Calculations on YbIrIn5 (P4/mmm) with DFT-r2SCAN yield a NN Ir–In separation of 2.76 angstrom, a NN In–In separation of 2.98 angstrom and a NN Yb–In separation of 3.22 angstrom.
With r2SCAN+rVV10, we obtain for Ta3Te4Se2 (C2/m) a NN Ta–Se separation of 2.54 angstrom and a NN Ta–Te separation of 2.67 angstrom.